Simulation summary

At the r²SCAN+rVV10 level, CsTmCoS3 in Cmcm (at 300 K) shows a lattice thermal conductivity of 2.7 W/(m K), an isotopically pure lattice thermal conductivity of 2.7 W/(m K), a lattice thermal conductivity in 100 nm grains of 2.0 W/(m K), a lattice thermal diffusivity of 1.8 mm²/s, an isochoric heat capacity of 1.50 MJ/(m³ K) and a heat capacity weighted anharmonic linewidth percent of frequency of 1.3. At the r2SCAN level, MgTaNi4 in F-43m shows a mean Bader basin volume (Mg) of 5.1 Å³, a mean Bader basin volume (Ta) of 16.1 Å³ and a mean Bader basin volume (Ni) of 13.4 Å³. At the PBE0 level, the Sc(Al)-Si(Al) complex in aluminum nitride shows a transition level above valence band (+1/0) of 5.50 eV and a transition level above valence band (0/-1) of 5.70 eV. According to r²SCAN+rVV10, I4/m Hf5Te4(110) on P4/mmm CoPt(001) has a work of separation of 2.36 J/m², a shortest distance across of 2.57 Å and a contact potential of -1.71 eV. At the r²SCAN+rVV10 level, Tl2MnGeTe4 in I-42m shows an elastic constant (C11) of 40.4 GPa, an elastic constant (C12) of 19.1 GPa, an elastic constant (C13) of 18.3 GPa, an elastic constant (C33) of 60.4 GPa, an elastic constant (C44) of 15.3 GPa and an elastic constant (C66) of 13.1 GPa. At the r2SCAN level, Ba2Zn3Al in Fmmm shows a resistivity times mean free path along worst axis of 31.0 ×10⁻¹⁶ Ω m². At the HSE06+BSE level, calcium orthostannate in Pbam (+3% biaxial strain in the (001) plane, other dimensions held) shows a refractive index at 589 nm with excitons of 2.037. According to r2SCAN, SrPdAuGe2 in I-4m2 has a wavelength (dip in reflectance) of 480 nm and a reflectance (dip in reflectance) of 38 %. At the r²SCAN + spin-orbit coupling level, electrons in the conduction band of HfPtSi in Pnma (remark: The undoped crystal's own electrons and holes change the coefficient by 10 μV/K or more up to 10²⁰ per cm³ at 300 K, up to 10²⁰ at 600 K and up to 10²¹ at 900 K, and the second set's often at heavier doping and lower temperature too. Those values hang on the overlap, and on giving electrons and holes the same relaxation time. HSE06 gives these bands no gap) shows a Seebeck coefficient at 900 K (doping 1e+18 per cm³) of -19 μV/K, a Seebeck coefficient at 900 K (doping 1e+19 per cm³) of -20 μV/K, a Seebeck coefficient at 900 K (doping 1e+20 per cm³) of -30 μV/K and a Seebeck coefficient at 900 K (doping 1e+21 per cm³) of -73 μV/K. According to r²SCAN+rVV10, Al2Ge2O7 in C2/c has a largest acousto-optic figure of merit for longitudinal sound of 0.33 10⁻¹⁵ s³/kg, a largest Brillouin figure n⁷p²/ρv of 39.9 10⁻⁹ m² s/kg, a change of the mean refractive index with pressure of 1.45 10⁻³ per GPa and a largest stress-optic coefficient of 3.42 per TPa. At the r2SCAN level, La3RhSn2 in Pnma shows a mean Bader basin volume (La) of 25.9 Å³, a mean Bader basin volume (Rh) of 25.8 Å³ and a mean Bader basin volume (Sn) of 38.5 Å³. At the r2SCAN level, Ta4Mo in I4/m shows a resistivity times mean free path along worst axis of 8.81 ×10⁻¹⁶ Ω m². At the r2SCAN level, La2MgPt3P4 in P-4m2 shows a nearest neighbours (Pt–P) of 2.41 Å, a nearest neighbours (Mg–P) of 2.58 Å and a nearest neighbours (La–P) of 3.19 Å. According to HSE06, thulium antimonide in Fm-3m has a undoped conductivity over relaxation time (300 K) of 120 ×10¹⁸ per Ω m s, a undoped conductivity over relaxation time (600 K) of 120 ×10¹⁸ per Ω m s and a undoped conductivity over relaxation time (900 K) of 120 ×10¹⁸ per Ω m s. According to HSE06, Sr4ZnIn in P4/mmm (remark: doubtful: it includes the strain energy of another functional's geometry) has a formation energy of -0.21 eV/atom. At the r²SCAN + spin-orbit coupling level, Cs2Be2S3 in C2/c shows a valence spin splitting of 0.00 meV, a valence spin splitting coefficient α of 0.00 eV Å, a conduction spin splitting of 0.00 meV and a conduction spin splitting coefficient α of 0.00 eV Å. At the r2SCAN level, Sr3Ag3Ga in C2/m shows a mean Bader charge (Sr) of 1.30 e, a mean Bader charge (Ag) of -1.14 e and a mean Bader charge (Ga) of -0.48 e. At the r²SCAN+rVV10 level, FrCuThTe3 in Cmcm shows an energy above hull of 0.0 meV/atom, a density of 6.78 g/cm³ and a formation energy with spin-orbit coupling of -1.159 eV/atom. At the r²SCAN + spin-orbit coupling level, electrons in Ba2NBr in R-3m (remark: The undoped crystal's own electrons and holes change the coefficient by 10 μV/K or more up to 10¹⁸ per cm³ at 900 K, and the second set's often at heavier doping and lower temperature too. Those values hang on the gap, and on giving electrons and holes the same relaxation time. r2SCAN usually makes a gap too narrow. HSE06 gives these bands a gap of 1.90 eV) shows a Seebeck coefficient at 600 K (doping 1e+18 per cm³) of -623 μV/K, a Seebeck coefficient at 600 K (doping 1e+19 per cm³) of -425 μV/K, a Seebeck coefficient at 600 K (doping 1e+20 per cm³) of -233 μV/K and a Seebeck coefficient at 600 K (doping 1e+21 per cm³) of -80 μV/K. According to r²SCAN+rVV10, AgPdSbSe3 in P212121 has a mean Bader basin volume (Ag) of 20.2 Å³, a mean Bader basin volume (Pd) of 19.7 Å³, a mean Bader basin volume (Sb) of 24.7 Å³ and a mean Bader basin volume (Se) of 25.7 Å³. At the r2SCAN level, Sr2Ca3P4 in P21/c shows a hole Frohlich coupling of 1.51, a hole polaron binding of 48 meV, a hole polaron mass of 1.1 m_e and a mean longitudinal polar phonon of 31 meV. According to HLE17, Ba6SbB3S12 in P21/c (on the r2SCAN+rVV10 structure) has a calculated band gap of 3.17 eV. At the r²SCAN+rVV10 level, Ti2NbTe6 in C2/m shows an elastic constant (C11) of 38.9 GPa, an elastic constant (C12) of 15.0 GPa, an elastic constant (C13) of 27.4 GPa, an elastic constant (C22) of 85.9 GPa, an elastic constant (C23) of 16.0 GPa and an elastic constant (C33) of 49.7 GPa. According to r²SCAN shifted to the HSE06 gap, AgInHfS4 in Imma has a calculated onset above band gap of 0.23 eV, an onset of direct absorption at 10 per μm of 2.56 eV, a direct absorption at 589 nm of 2.1 per μm and an efficiency of an ideal solar cell 0.5 μm thick by direct absorption of 24.2 %.